AgYTeSe in P2_1, No. 4 | r2SCAN+rVV10 shifted to the HSE06 gap | theoretical onset above band gap: 0.59 eV | onset of direct absorption at 10 per μm: 2.63 eV | direct absorption at 589 nm: 1.9 per μm | efficiency of an ideal solar cell 0.5 μm thick by direct absorption: 17.2 %
RuMn3TiP4 in C2/m, No. 12 | r2SCAN+rVV10 | magnetic moment: 0.39 μB/atom